{"formula": "Pt3Ge", "sg": "I4/mcm", "xc": "DFT (r2SCAN)", "unit cell volume (Z = 4) [Å³]": 244.3}
{"formula": "gallium aluminum arsenide (Ga3AlAs4)", "sg": "P-4m2", "xc": "GFN1-xTB (tight binding)", "unit cell volume (8 atoms) [Å³]": 187.2}